{"formula": "CuLaBaSe₃", "sg": "#63", "xc": "PBE", "unit-cell volume (24 atoms) [Å³]": 680.6}